the study of a defect in HSE06 (with r2SCAN's lattice and size correction) predicts that interstitial H in Ga2BAs3 [Cmc21] has an EC − ED (HSE06) of 1.07 eV, a HSE06 defect acceptor level above the VBM of 0.43 eV, a depth of the deepest CTL from the closest band edge (HSE06 hybrid functional) of 0.43 eV and a formation energy of interstitial H⁺ at the valence band maximum (HSE06, relative to H₂ gas) of 1.70 eV.
the study of a defect in HSE06 (with r2SCAN's lattice and size correction) predicts that a missing O atom (v(O)) in MgCdO₂ [Pna2₁] has an EC − ED (HSE06) of 0.96 eV and a depth of the deepest anion vacancy level from the nearest band edge (HSE06) of 0.96 eV.
the study of a defect in HSE06 (with r2SCAN's lattice and size correction) gives F on the N site (F(N)) in InAl₂N₃ [Cmc2₁] an EC − ED (HSE06) of 1.09 eV and a depth of the deepest CTL from the closest band edge (HSE06 hybrid functional) of 1.09 eV.
the study of a defect in HSE06 (with r2SCAN's lattice and size correction) gives Cr on the Cd site (Cr(Cd)) in CdSiN₂ [Pna2₁] an EC − ED (HSE06) of 1.39 eV and a depth of the deepest CTL from the closest band edge (HSE06 hybrid functional) of 1.39 eV.